With r2SCAN, we obtain for Nb₈Si [C2/m] a magnetic moment of 0.00 μB/formula unit.

With PBE+U, we obtain for VSeNbO6 [Ima2] a total magnetic moment of 0.00 μB per formula unit.

Calculations on NiO₆SnZr [Pna2₁] with r²SCAN+U+rVV10 yield a net moment per formula unit of 0.00 μB.

With AM05, we obtain for shandite Co₃S₂Sn₂ a magnetic moment of 0.93 μB per formula unit.